Computed values

Within PBEsol+D3, NaLiSe (R-3m) is found to have a formation energy per atom of -1.1 eV atom⁻¹. The N_Se defect in ScSbSe₃ (R3m) (3a site at (0, 0, 0.38)) was studied in r²SCAN+rVV10 with HSE06 band edges, where its charge-state transition level (-/0) referenced to the VBM equals 0.01 eV and its charge-state transition level (-/0) under the CBM equals 1.23 eV.